Calculated properties

iridium (Ir); DFT (LDA) (remark: doubtful); conventional cell volume: 55.95 Å³; number of atoms in the cell: 4
CdLaZnIn₂ [I4̄m2]; r2SCAN+SOC; cell volume V (Z = 2): 247.1 Å³
AlB2-type tungsten diboride; MACE-MPA-0 (machine-learned potential); conventional cell volume (Z = 1): 26.26 Å³; volume per atom: 8.754 Å³
Mg₂PCl [R3m]; PBE+D3(BJ); unit cell volume (hexagonal axes): 292.7 Å³; number of atoms in the cell: 12
Mg₆GaSn [P4/mmm]; DFT (LDA); volume of the conventional unit cell (Z = 1): 167.6 Å³
tin disulfide (SnS₂) [Fd3̄m]; r2SCAN+rVV10; unit cell volume: 1109 Å³; number of formula units Z: 16
Sr₈Bi₅I [I4̄]; r2SCAN+rVV10; cell volume V (Z = 2): 1040 Å³; volume per atom: 37.13 Å³
Ba₂SrZr₂SnO₉ [Cmmm]; DFT-PBE; cell volume: 440.9 Å³; number of atoms in the cell: 30; volume per atom: 14.70 Å³
ZrTaSi₂ [Pmc2₁]; DFT-PBEsol; cell volume V: 128.4 Å³; number of formula units Z: 2
Ni₄Sn₅Ge₃ [P4̄3m]; DFT (LDA); unit cell volume: 210.9 Å³; number of formula units Z: 1
In₂AsSb [C2/m]; DFT-PBEsol; unit cell volume (16 atoms): 399.8 Å³; volume per atom: 24.99 Å³
Heusler Ni₂CuSn; optB88-vdW; cell volume: 217.3 Å³; number of atoms in the cell: 16
Na₃V₂O₅ [P1̄]; DFT-r2SCAN; unit-cell volume: 214.4 Å³; number of atoms in the cell: 20; volume per atom: 10.72 Å³
Cs2LiTlCl6 [Fm-3m]; DFT-PBEsol; unit cell volume: 1101 Å³; number of formula units Z: 4
MnFeC₂O₆ [R3̄]; MACE-MPA-0 (machine-learned potential); cell volume (hexagonal axes): 318.6 Å³; number of formula units Z: 3
Hf₂GeO₆ [Pbcn]; DFT-r2SCAN; volume of the unit cell (Z = 4): 395.6 Å³
magnesium tantalate (MgTa₂O₆) [P4₂/mnm]; TPSS; unit cell volume (18 atoms): 209.2 Å³
Hf₂AlN [R3̄m]; DFT-HSE06; cell volume V (hexagonal axes, 12 atoms): 188.7 Å³
Mg₃NbN₃ [Cmcm]; DFT-r2SCAN; unit cell volume (Z = 4): 366.4 Å³
CsCuBr2 [P4/nmm]; PET-OMAD-S (machine-learned potential); cell volume V: 239.9 Å³; number of formula units Z: 2
Pb₂ZrNbO₆ [P4/mmm]; DFT-PBEsol; unit-cell volume: 137.0 Å³; number of formula units Z: 1
Pt₃Pd [I4/mmm]; PET-OMAD-S (machine-learned potential); conventional cell volume: 118.7 Å³; number of atoms in the cell: 8
Rb₂AuBrF₈ [Immm]; DFT-r2SCAN; volume of the unit cell (Z = 2): 411.4 Å³
MnPt15Sc16O56 [R-3m]; DFT-r2SCAN; volume of the unit cell (hexagonal axes, 264 atoms): 2862 Å³
wurtz-stannite Cu₂CdSiS₄; DFT-PBEsol; conventional cell volume: 299.4 Å³; number of atoms in the cell: 16
Sc3AgGa2 [P4/mmm]; optB88-vdW; cell volume V: 115.6 Å³; number of atoms in the cell: 6
PtIn₂Se₅ [P1̄]; r2SCAN+rVV10; unit cell volume (Z = 4): 788.2 Å³
LaAc3Fe4O12 [P4/nbm]; r2SCAN+U; volume of the conventional unit cell (40 atoms): 502.0 Å³
Sc3Ti2B4C2H2 [R-3m]; DFT-r2SCAN; unit-cell volume (hexagonal axes): 383.4 Å³; number of atoms in the cell: 39
BC8 silicon; DFT-r2SCAN; volume of the conventional unit cell (16 atoms): 293.3 Å³
Pt2Si [I4/mmm]; revPBE; unit cell volume (Z = 2): 95.80 Å³; volume per atom: 15.97 Å³
Ag₂Au₂SnPbO₄ [C2]; DFT-PBEsol; volume of the unit cell: 334.5 Å³; number of atoms in the cell: 20